Calculated properties

## Y4Ir3Au (P4/mmm)
r2SCAN results
magnetic moment: 0.57 μB/formula unit

## MnFe2Pt2Ni5 (P4/mmm)
r2SCAN results
remark: another spin order may be lower
magnetic moment per formula unit: 13.94 μB

## EuIn2As2 (P63/mmc)
r2SCAN results
magnetic moment: 6.99 μB/formula unit

## Fe7Sb10O18Br8 (P-1)
r2SCAN+U+rVV10 results
remark: the magnetic order is undecided
net moment: 12.00 μB/formula unit

## Cs3B3Te2Se4 (C2/c)
r2SCAN+rVV10 results
total magnetic moment: 0.00 μB/formula unit

## MnC3S (C2/m)
r2SCAN results
total magnetic moment per formula unit: 0.00 μB

## Li3Ni4CoO8 (C2/m)
r2SCAN results
remark: the magnetic order is undecided
total spin moment: 2.00 μB per formula unit

## SrCr2O4 (Fd-3m)
r2SCAN+U results
total spin moment: 6.00 μB/formula unit

## NaAgBr2 (P4/mmm)
r2SCAN results
magnetic moment per formula unit: 0.00 μB

## TiTa4 (R-3m)
r2SCAN results
remark: the magnetic order is undecided
total spin moment: 0.54 μB/formula unit

## Mn2ZrWO8 (Cmmm)
PBEsol+SOC results
remark: not the ground state
total spin moment: 7.99 μB per formula unit

## CsAcBe4N4 (P4/nbm)
r2SCAN+rVV10 results
magnetic moment: 0.00 μB/formula unit

## CrVF4 (C2/m)
r2SCAN+U results
total spin moment: 0.00 μB per formula unit

## CaFeOS (Cmc21)
HSE06 results
magnetic moment: 0.00 μB/formula unit

## Cr2In2C (P63/mmc)
r2SCAN results
remark: another spin order may be lower
magnetic moment per formula unit: 2.37 μB

## Bi4GeS7 (P-3m1)
r2SCAN+D4 results
total spin moment per formula unit: 0.00 μB

## cesium sulfide (I4/mcm)
r2SCAN+rVV10 results
net moment: 0.00 μB/formula unit

## L12 ZrAl3 (Pm-3m)
r2SCAN results
magnetic moment per formula unit: 0.00 μB

## RbScTi2O6 (P21/m)
PBE0 results
magnetic moment per formula unit: 0.00 μB

## LiBaV2F11 (I4/m)
r2SCAN results
magnetic moment: 0.00 μB/formula unit

## Sc3O4Cl (Cmcm)
r2SCAN results
total spin moment: 0.00 μB per formula unit

## Cd2FeHgTe4 (Pmm2)
AM05 results
total spin moment per formula unit: 0.00 μB

## MnNiSi (P63/mmc)
r2SCAN results
total magnetic moment: 0.00 μB per formula unit

## Ba2TiRuO6 (P4/mmm)
PBEsol results
magnetic moment: 0.31 μB per formula unit